{"compound": "TlBaO3", "space_group": "Imma", "method": "r2SCAN", "plasma energy (minimum over polarisation directions) [eV]": 2.98, "fraction of incident solar radiation absorbed by a flat surface [%]": 52, "luminous transmittance in daylight (200 nm film) [%]": 0.0}